Simulation summary

1. tetragonal Mn1 N1 V1 (space group I4̄m2, #119): DFT-PBE (remark: doubtful) unit cell volume (Z = 4) 121.6 Å³, volume per atom 10.13 Å³
2. half-Heusler LiInSi: DFT (r2SCAN) conventional cell volume (Z = 4) 242.0 Å³, volume per atom 20.17 Å³
3. tetragonal Ge1 Si5 (space group I4̄m2, #119): PET-MAD-S 1.6 (machine-learned potential) conventional cell volume 246.7 Å³, number of atoms in the cell 12, volume per atom 20.56 Å³
4. scheelite lutetium orthovanadate: hybrid DFT (HSE06) unit cell volume (24 atoms) 272.9 Å³